{"formula": "Ca3Te2S", "sg": "P-3m1", "case": "holes", "xc": "r²SCAN + SOC", "absolute Seebeck coefficient S(T = 600 K) at doping level N = 1e+18 cm⁻³ [uV/K]": 490, "absolute Seebeck coefficient S(T = 600 K) at doping level N = 1e+19 cm⁻³ [uV/K]": 296, "absolute Seebeck coefficient S(T = 600 K) at doping level N = 1e+20 cm⁻³ [uV/K]": 130, "absolute Seebeck coefficient S(T = 600 K) at doping level N = 1e+21 cm⁻³ [uV/K]": 49}
{"formula": "VCsIO6", "sg": "P312, no. 149", "xc": "r2SCAN", "ab-plane hole mass [m₀]": 2.9}
{"formula": "MnBeK2Cl6", "sg": "R32, no. 155", "xc": "r²SCAN+U+rVV10", "calculated energy gap [eV]": 4.14}
{"formula": "D03 Fe3Ga", "sg": "Fm-3m", "xc": "r2SCAN", "interband contribution to ε_2 at 0.5 eV": 12, "interband contribution to ε_2 at 0.75 eV": 12, "interband contribution to ε_2 at 1 eV": 16, "interband contribution to ε_2 at 1.25 eV": 15, "interband contribution to ε_2 at 1.5 eV": 21, "interband contribution to ε_2 at 2 eV": 19}
{"formula": "C6H14Cl4CoAs2", "sg": "P21/c, no. 14", "xc": "rVV10", "cell volume per atom [Å^3/atom]": 11.8}
{"formula": "GaCu2", "sg": "P-3m1, no. 164", "xc": "PBEsol", "min. optical phonon freq. at Γ (imag. as negative) [cm^-1]": 57.22}
{"formula": "Pd4Se", "sg": "P-421c, no. 114", "xc": "r²SCAN with the coupling to phonons", "r2SCAN electronic specific heat coefficient γ, including any spin-orbit correction [mJ/(mol K²)]": 6.74}
{"formula": "Tl2B2Se7", "sg": "C2/c, no. 15", "xc": "r²SCAN+rVV10", "vibrational free energy F_vib at T = 50 K [meV per atom]": 37, "vibrational free energy F_vib at T = 100 K [meV per atom]": 30, "vibrational free energy F_vib at T = 200 K [meV per atom]": 5, "vibrational free energy F_vib at T = 298 K [meV per atom]": -30, "vibrational free energy F_vib at T = 600 K [meV per atom]": -178, "vibrational free energy F_vib at T = 1000 K [meV per atom]": -432}
{"formula": "Bi2Si3O9", "sg": "P63/m, no. 176", "case": "at a temperature of 300 K", "xc": "r2SCAN", "ω at 50% κ_ph accumulation [cm^-1]": 39, "ω at 90% κ_ph accumulation [cm^-1]": 207}
{"formula": "La2Sb5", "sg": "P21/m, no. 11", "xc": "r²SCAN+rVV10", "cell volume per atom [Å^3/atom]": 32.1}
{"formula": "NiAl/diamond(110)", "xc": "r²SCAN with HSE06 band edges", "remark": "this method failed its lab check", "n-type Schottky barrier height [eV]": 4.11, "p-type Schottky barrier height [eV]": 1.19}
{"formula": "ZrU3Sb5", "sg": "P63/mcm, no. 193", "xc": "r²SCAN+rVV10", "6d orbital population per U atom (occupied states)": 2.6, "5f orbital population per U atom (occupied states)": 3.1, "E_F-referenced center of mass of the occupied U 5f partial DOS [eV]": -0.84, "4d orbital population per Zr atom (occupied states)": 3.1, "E_F-referenced center of mass of the occupied Zr 4d partial DOS [eV]": -2.30, "5s orbital population per Sb atom (occupied states)": 1.5}
{"formula": "double perovskite RuErSr2O6", "xc": "r2SCAN", "incompressibility [GPa]": 155}
{"formula": "CuSr", "sg": "Pnma, no. 62", "xc": "r2SCAN", "E_form [eV atom⁻¹]": -0.04}
{"formula": "cubic CoO(100) on orthorhombic Rh2S3(100)", "xc": "r²SCAN+rVV10 with HSE06 band edges", "valence band discontinuity ΔE_v (positive if higher in CoO) [eV]": -0.67, "conduction band discontinuity ΔE_c (positive if higher in CoO) [eV]": 1.80}
{"formula": "V2WTaS8", "sg": "Pmm2, no. 25", "case": "+0.8% (010) biaxial strain", "xc": "rVV10", "min. optical phonon freq. at Γ (imag. as negative) [cm^-1]": 22.52}
{"formula": "ordered W0.4Mo0.6N", "sg": "P-6m2, no. 187", "xc": "LDA", "DOS near E_F (about ±0.2 eV) [states/eV per atom]": 0.591}
{"formula": "wurtzite ZnO", "sg": "P63mc, no. 186", "case": "nearest-neighbor Si_Zn–Ag_Zn pair", "xc": "PBE0", "E_bind for Ag_Zn (q = 0) + Si_Zn (q = +2) ⇌ (Ag_Zn-Si_Zn) (q = +2) (isolated defects minus complex) [eV]": 0.39, "E_bind for Ag_Zn (q = -1) + Si_Zn (q = +2) ⇌ (Ag_Zn-Si_Zn) (q = +1) (isolated defects minus complex) [eV]": 1.15}
{"formula": "ZrBaSe3", "sg": "Pm-3m, no. 221", "xc": "r²SCAN + SOC", "spin-splitting coefficient α_CB [eV Å]": 0.00}
{"formula": "LiZnN", "sg": "F-43m", "case": "holes", "xc": "r²SCAN + SOC", "remark": "The undoped crystal's own electrons and holes change the coefficient by 10 μV/K or more up to 10¹⁸ per cm³ at 900 K, and the second set's often at heavier doping and lower temperature too. Those values hang on the gap, and on giving electrons and holes the same relaxation time. r2SCAN usually makes a gap too narrow. HSE06 gives these bands a gap of 1.90 eV", "absolute Seebeck coefficient S(T = 600 K) at doping level N = 1e+18 cm⁻³ [uV/K]": 706, "absolute Seebeck coefficient S(T = 600 K) at doping level N = 1e+19 cm⁻³ [uV/K]": 508, "absolute Seebeck coefficient S(T = 600 K) at doping level N = 1e+20 cm⁻³ [uV/K]": 312, "absolute Seebeck coefficient S(T = 600 K) at doping level N = 1e+21 cm⁻³ [uV/K]": 134}
{"formula": "ZnBaO2", "sg": "P3121, no. 152", "xc": "r2SCAN", "√⟨u²⟩ per Cartesian component for Ba at 298 K [Å]": 0.097, "√⟨u²⟩ per Cartesian component for Zn at 298 K [Å]": 0.087, "√⟨u²⟩ per Cartesian component for O at 298 K [Å]": 0.109}
{"formula": "CrSiP2ON5(0 1 0) surface", "sg": "Cm, no. 8", "xc": "r2SCAN", "surface energy γ [J/m2]": 2.39}
{"formula": "Ir4Co2Fe3", "sg": "C2/m, no. 12", "xc": "r2SCAN", "3d orbital population per Fe atom (occupied states)": 6.5, "E_F-referenced center of mass of the occupied Fe 3d partial DOS [eV]": -3.49, "3d orbital population per Co atom (occupied states)": 7.7, "E_F-referenced center of mass of the occupied Co 3d partial DOS [eV]": -2.58, "5d orbital population per Ir atom (occupied states)": 8.0, "E_F-referenced center of mass of the occupied Ir 5d partial DOS [eV]": -3.48}
{"formula": "Na3ScCl6", "sg": "R3", "xc": "r²SCAN0", "calculated direct gap E_g,dir [eV]": 6.937}
{"formula": "Sc2Ba2O5", "sg": "Ima2, no. 46", "xc": "r²SCANh", "cell volume per atom [Å^3/atom]": 16.2}
{"formula": "Mn3B4", "sg": "Immm, no. 71", "xc": "r2SCAN", "DOS at the Fermi level [per eV per atom]": 0.26}
{"formula": "wurtzite AlN", "sg": "P63mc, no. 186", "case": "point defect Be_Al, optimal growth conditions for forming the defect", "xc": "r²SCAN with HSE06 band edges", "remark": "further charges may be stable", "formation energy with the Fermi level at midgap [eV]": 0.95}
{"formula": "HgSrBaSb2", "sg": "Cmc21, no. 36", "xc": "r²SCAN+rVV10", "energy above the ground-state hull [meV per atom]": 0.0, "cohesion energy [eV atom⁻¹]": 3.12, "D_calc [g/cm3]": 6.40, "ΔE_f with SOC [eV atom⁻¹]": -1.033}
{"formula": "TiSi2 on c-BN(001)", "xc": "r²SCAN with HSE06 band edges", "remark": "this method failed its lab check", "n-type Schottky barrier height [eV]": 2.93, "p-type Schottky barrier height [eV]": 2.85}
{"formula": "Sc4IrAg3", "sg": "P4/mmm", "xc": "r2SCAN", "shear modulus μ [GPa]": 25.5, "Young's modulus (Y) [GPa]": 70.8, "lateral contraction ratio ν": 0.39, "D_calc [g/cm3]": 7.59, "K [GPa]": 103, "universal anisotropy": 6.1}
{"formula": "AgZrSc", "sg": "C2/m, no. 12", "xc": "r2SCAN", "interband contribution to ε_2 at 3 eV": 13, "interband contribution to ε_2 at 5 eV": 4.9}
{"formula": "Li2ZnGeO4", "sg": "Pmn21", "xc": "r2SCAN", "peak electromechanical coupling k² of the shear thickness mode [%]": 10.3, "maximum e_31,f [C/m2]": 0.79, "max. energy harvesting FoM [GPa]": 9.2}